DFT results

* hafnium zirconium carbide HfZr2C3 (space group P3m1), -1.6% biaxial strain in the (0001) plane: PBEsol softest optical mode frequency at q = 0 (negative if unstable) 58.91 1/cm
* europium iridium antimonide EuIr2Sb2 (space group I4/mmm): SevenNet-l3i5 (machine-learned potential) softest optical mode frequency at q = 0 (negative if unstable) 51.13 1/cm
* PuCs2O2F4 (space group C2/m): SevenNet-0 (machine-learned potential) softest optical mode frequency at q = 0 (negative if unstable) 39.90 1/cm
* lutetium copper tin sulfide LuCuSnS3 (space group P21/m): r2SCAN softest optical mode frequency at q = 0 (negative if unstable) 45.49 1/cm, one-third of the trace of the high-frequency dielectric tensor 8.462, directionally averaged long-wavelength refractive index 2.909
* ZnSnBr6 (space group R-3): PBEsol softest optical mode frequency at q = 0 (negative if unstable) 36.30 1/cm
* GaAlSrPo4 (space group I222): PET-MAD-S 1.6+D3(BJ) (machine-learned potential) softest optical mode frequency at q = 0 (negative if unstable) 35.13 1/cm
* SrRh2B2N (space group I4/mmm), at 10 GPa: HSEsol softest optical mode frequency at q = 0 (negative if unstable) 140.1 1/cm
* Ca2PtZn intermetallic (space group Amm2): HSE06 softest optical mode frequency at q = 0 (negative if unstable) 84.61 1/cm
* Mg2RaS2O (space group Immm): PBEsol softest optical mode frequency at q = 0 (negative if unstable) -83.69 1/cm, one-third of the trace of the high-frequency dielectric tensor 4.947, directionally averaged long-wavelength refractive index 2.224
* C2H7N3Se2 (space group P-1): rVV10 softest optical mode frequency at q = 0 (negative if unstable) 26.24 1/cm
* ordered Rb0.8Li0.2H (space group R-3m): PET-MAD-S 1.6+D3(BJ) (machine-learned potential) softest optical mode frequency at q = 0 (negative if unstable) -216.1 1/cm
* rock salt NbC, +1.5% uniaxial strain along [111]: PBEsol softest optical mode frequency at q = 0 (negative if unstable) 533.2 1/cm
* H4NF-III, +4.5% shear strain between [110] and [001]: HSE06 softest optical mode frequency at q = 0 (negative if unstable) 194.6 1/cm
* Mg4Co intermetallic (space group I4/m): HSE06 softest optical mode frequency at q = 0 (negative if unstable) 161.5 1/cm
* Mg3RbKGeP4 (space group P2), +1.2% uniaxial strain along [001]: r2SCAN softest optical mode frequency at q = 0 (negative if unstable) 52.22 1/cm
* Sn3CSi2 (space group Imm2): PET-OMAD-S (machine-learned potential) softest optical mode frequency at q = 0 (negative if unstable) 19.35 1/cm
* chalcopyrite InAgTe2: HSE06 softest optical mode frequency at q = 0 (negative if unstable) 32.23 1/cm
* lanthanum ruthenium boride LaRu2B2 (space group Fddd): SevenNet-l3i5 (machine-learned potential) softest optical mode frequency at q = 0 (negative if unstable) 68.83 1/cm
* barium arsenide BaAs3 (space group C2/m): PBEsol softest optical mode frequency at q = 0 (negative if unstable) 42.83 1/cm
* CrIr3 intermetallic (space group Pm-3m), +1.5% biaxial strain in the (110) plane, other dimensions held: PET-OMat-S (machine-learned potential) softest optical mode frequency at q = 0 (negative if unstable) 93.51 1/cm
* SrMg2Y intermetallic (space group Fm-3m): PBEsol softest optical mode frequency at q = 0 (negative if unstable) 117.8 1/cm, mean free path of electrons at room temperature 3.979 nm
* In6NP4As (space group R3), +2% biaxial strain in the (0001) plane: r2SCAN softest optical mode frequency at q = 0 (negative if unstable) 55.56 1/cm
* tantalum nitride TaN (space group P-62m), -0.8% biaxial strain in the (0001) plane: HSE06 softest optical mode frequency at q = 0 (negative if unstable) 155.4 1/cm
* Cu2HgSnS4 (space group I-42m), +1.5% biaxial strain in the (001) plane, other dimensions held: PBEsol softest optical mode frequency at q = 0 (negative if unstable) 47.18 1/cm